{"compound": "Y₆AsS₅", "space_group": "C2/m", "method": "PET-MAD-S 1.6 (machine-learned potential)", "unit cell volume (Z = 2) [Å³]": 521.3}
{"compound": "CsDyBeSe₃", "space_group": "P2₁/m", "method": "r²SCAN+rVV10", "volume of the unit cell [Å³]": 352.8, "number of formula units Z": 2}
{"compound": "Ga₅AlP₄Sb₂", "space_group": "Pmm2", "method": "r²SCAN", "unit cell volume (12 atoms) [Å³]": 274.8}
{"compound": "MnTiN₂", "space_group": "Pna2₁", "method": "r²SCAN", "unit-cell volume (Z = 4) [Å³]": 195.5}
{"compound": "TaZnAl₂", "space_group": "I4/mmm", "method": "r²SCAN", "cell volume [Å³]": 124.9, "number of formula units Z": 2, "volume per atom [Å³]": 15.61}
{"compound": "YGaO3", "space_group": "Pm-3m", "method": "GGA-PBEsol", "unit cell volume (Z = 1) [Å³]": 54.49, "volume per atom [Å³]": 10.90}
{"compound": "MgPtIn₂", "space_group": "Cmcm", "method": "r²SCAN", "volume of the conventional unit cell (16 atoms) [Å³]": 331.4}
{"compound": "GeSiH₂Cl₆", "space_group": "Pmn2₁", "method": "r²SCAN+rVV10", "volume of the unit cell [Å³]": 477.0, "number of formula units Z": 2}
{"compound": "La₅Ga₄SnSb₁₀", "space_group": "P1", "method": "r²SCAN+rVV10", "unit-cell volume [Å³]": 1120, "number of formula units Z": 2, "volume per atom [Å³]": 28.00}
{"compound": "CuIn₅S₈", "space_group": "R-3m", "method": "HSEsol", "unit cell volume (hexagonal axes) [Å³]": 1810, "number of atoms in the cell": 84}
{"compound": "NaLaZr₂O₆", "space_group": "Imm2", "method": "SevenNet-l3i5 (machine-learned potential)", "unit cell volume (20 atoms) [Å³]": 278.9, "volume per atom [Å³]": 13.95}
{"compound": "CsTlGa₂I₈", "space_group": "P-3", "method": "r²SCAN+rVV10", "volume of the conventional unit cell (12 atoms) [Å³]": 531.1}
{"compound": "Tb₂PbTe", "space_group": "I4₁/amd", "method": "HSE", "volume of the unit cell (Z = 4) [Å³]": 485.8}
{"compound": "GeAs₂O₇", "space_group": "P2₁", "method": "r²SCAN", "cell volume V (20 atoms) [Å³]": 263.2}
{"compound": "LiMg₄Cu₄Ge₄", "space_group": "Pmm2", "method": "r²SCAN+rVV10", "unit cell volume (Z = 1) [Å³]": 205.5, "volume per atom [Å³]": 15.81}
{"compound": "MgAl2TiO6", "space_group": "R3", "method": "r²SCAN+U", "unit cell volume (hexagonal axes, 30 atoms) [Å³]": 278.1, "volume per atom [Å³]": 9.270}
{"compound": "CsInB₂N₂", "space_group": "P-6m2", "method": "r²SCAN+rVV10", "cell volume V [Å³]": 542.6, "number of atoms in the cell": 24}
{"compound": "cubic Na₃PSe₄", "method": "r²SCAN+rVV10", "unit-cell volume [Å³]": 379.8, "number of atoms in the cell": 16}
{"compound": "LaHAt2", "space_group": "P63/mmc", "method": "PET-MAD-S 1.6+D3(BJ) (machine-learned potential)", "unit cell volume (8 atoms) [Å³]": 258.6}
{"compound": "hematite (Fe₂O₃)", "method": "rigid-ion Morse (force field)", "volume of the conventional unit cell (hexagonal axes) [Å³]": 285.1, "number of atoms in the cell": 30}
{"compound": "Mg₄Pt₃Cd", "space_group": "P4/mmm", "method": "PET-OMat-S (machine-learned potential)", "unit cell volume (8 atoms) [Å³]": 135.8}
{"compound": "C7H7NO3Se", "space_group": "P-1", "method": "r²SCAN+D3(BJ)", "cell volume (38 atoms) [Å³]": 378.2}
{"compound": "RhCo", "space_group": "Pm-3m", "method": "PW91", "cell volume [Å³]": 26.17, "number of formula units Z": 1, "volume per atom [Å³]": 13.08}
{"compound": "LaPd2Ga", "space_group": "P63/mmc", "method": "GGA-PBEsol", "unit cell volume [Å³]": 158.9, "number of formula units Z": 2}